First-principles data

Task: estimate the SevenNet-l3i5 (machine-learned potential) result for RbScIn₂Cl₆ [#146].
Answer: elastic constant C11 14.13 GPa, elastic constant C12 11.15 GPa, elastic constant C13 3.09 GPa, elastic constant C33 6.35 GPa and elastic constant C44 3.74 GPa

Task: estimate the SevenNet-0 (machine-learned potential) result for PdAu₂Zn₂ [#166].
Answer: elastic constant C11 150.9 GPa, elastic constant C12 121.4 GPa, elastic constant C13 98.61 GPa, elastic constant C33 117.2 GPa and elastic constant C44 7.35 GPa

Q: What does GGA-PBEsol give for ZnTiIrGa [#216] (remark: doubtful: the cell is unstable against strain in DFT)?
A: The elastic constant C11 is 168.9 GPa, the elastic constant C12 is 192.4 GPa and the elastic constant C44 is 99.04 GPa.